DFT results

When CoV2Te6 (C2/m) is calculated with r2SCAN+rVV10, the energy above hull is 86 meV/atom, the cohesive energy is 3.66 eV/atom, the states at Fermi level is 0.49 per eV per atom, the unenhanced Sommerfeld coefficient is 10.44 mJ/(mol K²), the density is 6.84 g/cm³ and the formation energy with spin-orbit coupling is -0.342 eV/atom.
We ran r²SCAN on orthorhombic W2MnB2 (Immm) and found that its energy above hull is 50 meV/atom, its cohesive energy is 6.69 eV/atom, its states at Fermi level is 0.46 per eV per atom, its unenhanced Sommerfeld coefficient is 5.45 mJ/(mol K²), its density is 14.03 g/cm³ and its formation energy with spin-orbit coupling is -0.367 eV/atom.
When Ti2CuGa3 (Cm) is calculated with r²SCAN, the energy above hull is 27 meV/atom, the cohesive energy is 4.04 eV/atom, the states at Fermi level is 0.34 per eV per atom, the unenhanced Sommerfeld coefficient is 4.80 mJ/(mol K²) and the density is 6.86 g/cm³.
We ran r²SCAN on trigonal V6CrFe2 (P-3m1) and found that its energy above hull is 54 meV/atom, its cohesive energy is 4.56 eV/atom, its states at Fermi level is 0.80 per eV per atom, its unenhanced Sommerfeld coefficient is 16.92 mJ/(mol K²) and its density is 6.88 g/cm³.
We ran r²SCAN on rhombohedral ordered Sr0.25Ca0.75Pt2 (R3m) and found that its energy above hull is 4 meV/atom, its cohesive energy is 5.46 eV/atom, its states at Fermi level is 0.65 per eV per atom, its unenhanced Sommerfeld coefficient is 4.59 mJ/(mol K²), its density is 12.89 g/cm³ and its formation energy with spin-orbit coupling is -0.975 eV/atom.
When tetragonal NiPd9Pt2 (P4/mmm) is calculated with r²SCAN, the energy above hull is 34 meV/atom, the cohesive energy is 4.42 eV/atom, the states at Fermi level is 1.25 per eV per atom, the unenhanced Sommerfeld coefficient is 35.5 mJ/(mol K²), the density is 13.24 g/cm³ and the formation energy with spin-orbit coupling is -0.007 eV/atom.
We ran r²SCAN on monoclinic Ba2N2F (C2/c) and found that its energy above hull is 15 meV/atom, its cohesive energy is 4.61 eV/atom, its states at Fermi level is 0.36 per eV per atom, its unenhanced Sommerfeld coefficient is 4.25 mJ/(mol K²) and its density is 5.39 g/cm³.
We ran r²SCAN on tetragonal BaCu4SbAs2 (P4/mmm) and found that its energy above hull is 36 meV/atom, its cohesive energy is 3.60 eV/atom, its states at Fermi level is 0.34 per eV per atom, its unenhanced Sommerfeld coefficient is 6.48 mJ/(mol K²), its density is 6.89 g/cm³ and its formation energy with spin-orbit coupling is -0.357 eV/atom.
When rhombohedral Hf2Cr3Al (R-3m) is calculated with r²SCAN, the energy above hull is 115 meV/atom, the cohesive energy is 4.52 eV/atom, the states at Fermi level is 0.80 per eV per atom, the unenhanced Sommerfeld coefficient is 11.28 mJ/(mol K²), the density is 8.90 g/cm³ and the formation energy with spin-orbit coupling is -0.061 eV/atom.
When CeCoSb3 (Pbcm) is calculated with r²SCAN, the energy above hull is 49 meV/atom, the cohesive energy is 3.86 eV/atom, the states at Fermi level is 0.57 per eV per atom, the unenhanced Sommerfeld coefficient is 6.75 mJ/(mol K²), the density is 7.83 g/cm³ and the formation energy with spin-orbit coupling is -0.591 eV/atom.
We ran r²SCAN on triclinic Hf2Mn17 (P1) and found that its energy above hull is 107 meV/atom, its cohesive energy is 3.51 eV/atom, its states at Fermi level is 0.59 per eV per atom, its unenhanced Sommerfeld coefficient is 26.6 mJ/(mol K²), its density is 7.69 g/cm³ and its formation energy with spin-orbit coupling is 0.047 eV/atom.
We ran r²SCAN on tetragonal Ni4Rh5 (I4/mmm) and found that its energy above hull is 39 meV/atom, its cohesive energy is 5.05 eV/atom, its states at Fermi level is 0.96 per eV per atom, its unenhanced Sommerfeld coefficient is 20.43 mJ/(mol K²) and its density is 10.96 g/cm³.
We ran r²SCAN on tetragonal CaPdBN (P4/nmm) and found that its energy above hull is 11 meV/atom, its cohesive energy is 5.33 eV/atom, its states at Fermi level is 0.09 per eV per atom, its unenhanced Sommerfeld coefficient is 0.88 mJ/(mol K²) and its density is 5.28 g/cm³.
When orthorhombic RhPd2PtSn2 (Pmc21) is calculated with r²SCAN, the energy above hull is 17 meV/atom, the cohesive energy is 4.78 eV/atom, the states at Fermi level is 0.23 per eV per atom, the unenhanced Sommerfeld coefficient is 3.24 mJ/(mol K²), the density is 12.45 g/cm³ and the formation energy with spin-orbit coupling is -0.459 eV/atom.
We ran r2SCAN+rVV10 on monoclinic Ag2ScTe3 (C2/m) and found that its energy above hull is 54 meV/atom, its cohesive energy is 3.60 eV/atom, its states at Fermi level is 0.40 per eV per atom, its unenhanced Sommerfeld coefficient is 5.64 mJ/(mol K²), its density is 6.50 g/cm³ and its formation energy with spin-orbit coupling is -0.588 eV/atom.
When orthorhombic Sc3HfCo4 (Pmmm) is calculated with r²SCAN, the energy above hull is 0.0 meV/atom, the cohesive energy is 5.01 eV/atom, the states at Fermi level is 0.36 per eV per atom, the unenhanced Sommerfeld coefficient is 6.72 mJ/(mol K²), the density is 7.33 g/cm³ and the formation energy with spin-orbit coupling is -0.347 eV/atom.
When orthorhombic Sr3Mg4Sn4 (Immm) is calculated with r²SCAN, the energy above hull is 0.0 meV/atom, the cohesive energy is 2.90 eV/atom, the states at Fermi level is 0.13 per eV per atom, the unenhanced Sommerfeld coefficient is 3.4 mJ/(mol K²), the density is 4.44 g/cm³ and the formation energy with spin-orbit coupling is -0.603 eV/atom.
We ran r²SCAN on tetragonal YPd2P2 (I4/mmm) and found that its energy above hull is 46 meV/atom, its cohesive energy is 4.84 eV/atom, its states at Fermi level is 0.24 per eV per atom, its unenhanced Sommerfeld coefficient is 2.80 mJ/(mol K²) and its density is 7.34 g/cm³.
When Ni2TaIn (Fm-3m) is calculated with r²SCAN, the energy above hull is 75 meV/atom, the cohesive energy is 5.11 eV/atom, the states at Fermi level is 0.50 per eV per atom, the unenhanced Sommerfeld coefficient is 4.68 mJ/(mol K²), the density is 11.94 g/cm³ and the formation energy with spin-orbit coupling is -0.196 eV/atom.
When monoclinic TiTa2Se4 (C2/m) is calculated with r²SCAN, the energy above hull is 34 meV/atom, the cohesive energy is 5.41 eV/atom, the states at Fermi level is 0.48 per eV per atom, the unenhanced Sommerfeld coefficient is 7.98 mJ/(mol K²), the density is 8.63 g/cm³ and the formation energy with spin-orbit coupling is -1.023 eV/atom.
We ran r²SCAN on orthorhombic Mg3Au4In4 (Immm) and found that its energy above hull is 87 meV/atom, its cohesive energy is 2.95 eV/atom, its states at Fermi level is 0.34 per eV per atom, its unenhanced Sommerfeld coefficient is 8.8 mJ/(mol K²), its density is 9.64 g/cm³ and its formation energy with spin-orbit coupling is -0.376 eV/atom.
When rhombohedral CaSc3Ni8 (R3m) is calculated with r²SCAN, the energy above hull is 20 meV/atom, the cohesive energy is 4.66 eV/atom, the states at Fermi level is 0.61 per eV per atom, the unenhanced Sommerfeld coefficient is 17.3 mJ/(mol K²) and the density is 6.49 g/cm³.
We ran r²SCAN on YSc2Sn (Cmcm) and found that its energy above hull is 23 meV/atom, its cohesive energy is 4.41 eV/atom, its states at Fermi level is 0.65 per eV per atom, its unenhanced Sommerfeld coefficient is 6.08 mJ/(mol K²), its density is 4.70 g/cm³ and its formation energy with spin-orbit coupling is -0.550 eV/atom.
We ran r²SCAN on Ti2Ni2Pd2InAl (P-4m2) and found that its energy above hull is 61 meV/atom, its cohesive energy is 4.67 eV/atom, its states at Fermi level is 0.79 per eV per atom, its unenhanced Sommerfeld coefficient is 14.88 mJ/(mol K²) and its density is 8.11 g/cm³.
When orthorhombic InGaRhS4 (Imma) is calculated with r²SCAN, the energy above hull is 84 meV/atom, the cohesive energy is 3.87 eV/atom, the states at Fermi level is 0.27 per eV per atom, the unenhanced Sommerfeld coefficient is 4.41 mJ/(mol K²) and the density is 4.99 g/cm³.
When TiV5Ga2 (P-4m2) is calculated with r²SCAN, the energy above hull is 44 meV/atom, the cohesive energy is 4.47 eV/atom, the states at Fermi level is 0.91 per eV per atom, the unenhanced Sommerfeld coefficient is 17.12 mJ/(mol K²) and the density is 6.36 g/cm³.
We ran r²SCAN on orthorhombic Sc3RhInGa2Ge2 (Amm2) and found that its energy above hull is 20 meV/atom, its cohesive energy is 4.49 eV/atom, its states at Fermi level is 0.28 per eV per atom, its unenhanced Sommerfeld coefficient is 6.03 mJ/(mol K²) and its density is 6.51 g/cm³.
We ran r²SCAN on orthorhombic Ti3MoIn2 (Cmmm) and found that its energy above hull is 20 meV/atom, its cohesive energy is 4.34 eV/atom, its states at Fermi level is 0.36 per eV per atom, its unenhanced Sommerfeld coefficient is 5.16 mJ/(mol K²) and its density is 7.30 g/cm³.
We ran r²SCAN on tetragonal Mg2ZrFeRh4 (P4/mmm) and found that its energy above hull is 14 meV/atom, its cohesive energy is 5.07 eV/atom, its states at Fermi level is 0.19 per eV per atom, its unenhanced Sommerfeld coefficient is 3.60 mJ/(mol K²) and its density is 8.42 g/cm³.
We ran r²SCAN on tetragonal BaCu2As2 (P4/mmm) and found that its energy above hull is 74 meV/atom, its cohesive energy is 3.66 eV/atom, its states at Fermi level is 0.38 per eV per atom, its unenhanced Sommerfeld coefficient is 4.55 mJ/(mol K²) and its density is 6.57 g/cm³.
When orthorhombic WCr2Al (Imm2) is calculated with r²SCAN, the energy above hull is 110 meV/atom, the cohesive energy is 4.65 eV/atom, the states at Fermi level is 0.03 per eV per atom, the unenhanced Sommerfeld coefficient is 0.32 mJ/(mol K²), the density is 9.48 g/cm³ and the formation energy with spin-orbit coupling is -0.006 eV/atom.
We ran r²SCAN on La2Ni3Ir (R-3m) and found that its energy above hull is 20 meV/atom, its cohesive energy is 5.25 eV/atom, its states at Fermi level is 0.71 per eV per atom, its unenhanced Sommerfeld coefficient is 10.08 mJ/(mol K²), its density is 10.57 g/cm³ and its formation energy with spin-orbit coupling is -0.421 eV/atom.